Calculated properties

r2SCAN meta-GGA predicts that orthorhombic BaSr₃Zr₂O₈ [Amm2, orthorhombic] has a cell volume of 444.6 Å³ and a number of formula units Z of 2.
HSE06 hybrid DFT gives tetragonal Hf₃CuZn₂ [P4/mmm, tetragonal] a cell volume (Z = 1) of 106.3 Å³.
HSE06+D3 gives monoclinic Rb₂YBiS₄ [P2/m, monoclinic] a cell volume of 213.2 Å³ and a number of formula units Z of 1.
DFT (PBEsol) gives tetragonal niobium diboride [I4₁/amd, tetragonal] a cell volume (Z = 4) of 109.0 Å³.